Simulation summary

r2SCAN+rVV10 with HSE06 band edges predicts that Cd (0001) on top of diamond-structured C (001) has an electron injection barrier of 4.25 eV.
r²SCAN gives SrSiSn3 (space group Fmm2) (with the lattice vectors of SrAlSn3) (remark: doubtful) a D(E) averaged from about 0.2 eV below to about 0.2 eV above EF of 0.377 states/eV per atom.